DFT results

V3PN (Cmcm) by r2SCAN meta-GGA => 50 K vibrational entropy 3.5 J/(mol K), 100 K vibrational entropy 20.0 J/(mol K), 200 K vibrational entropy 62.5 J/(mol K), 298 K vibrational entropy 99.0 J/(mol K), 600 K vibrational entropy 176.5 J/(mol K), 1000 K vibrational entropy 237.5 J/(mol K)
orthorhombic LaGe5 (No. 71) by r2SCAN meta-GGA => energy above the convex hull 117 meV per atom, cohesive energy 4.15 eV/atom, DOS at EF 0.43 per eV per atom, bare linear specific-heat coefficient γb 6.06 mJ/(mol K²), mass per unit volume 6.56 g/cc
trigonal IrCo4Ag3 (No. 156) by PBEsol+DMFT => linear specific heat coefficient γ 87.52 mJ/(mol K²)
IrCo (R-3m) by PBEsol+DMFT => linear specific heat coefficient γ 18.486 mJ/(mol K²)
Mn2ZrTaO8 (Cmmm) by r2SCAN+U => energy above the convex hull 79 meV per atom, DOS at EF 0.15 per eV per atom, bare linear specific-heat coefficient γb 4.3 mJ/(mol K²), mass per unit volume 6.35 g/cc, ΔHf (incl. SOC) -2.696 eV/atom
rhombohedral Li3Ag2F4 (No. 166) by r2SCAN, harmonic => band-edge frequency ratio f_upper/f_lower of the first phononic bandgap calculated with r2SCAN (1 if no gap exists) 1, zero-point energy (ZPE) calculated with r2SCAN 48.0 meV per atom, vibrational entropy S_vib at 298 K (r2SCAN) 222.3 J/(mol K)
Sr3Ga3N5 (P-1) by r2SCAN meta-GGA => heat capacity Cv at 50 K 46 J/(mol K), heat capacity Cv at 100 K 110 J/(mol K), heat capacity Cv at 200 K 186 J/(mol K), heat capacity Cv at 298 K 222 J/(mol K), heat capacity Cv at 600 K 258 J/(mol K), heat capacity Cv at 1000 K 268 J/(mol K)
orthorhombic Ti2In (No. 63) by r2SCAN meta-GGA => energy above the convex hull 0.0 meV per atom, cohesive energy 4.14 eV/atom, DOS at EF 0.53 per eV per atom, bare linear specific-heat coefficient γb 3.72 mJ/(mol K²), mass per unit volume 6.24 g/cc